Task: estimate the LDA result for tetragonal Ba2ZrGeO6 [P4/mmm, no. 123] (P4/mmm ordered phase, 33% dissimilar pairs) (remark: doubtful: it includes the strain energy of another functional's geometry).
Answer: total energy with respect to the Fm-3m-ordered phase 61.02 meV per atom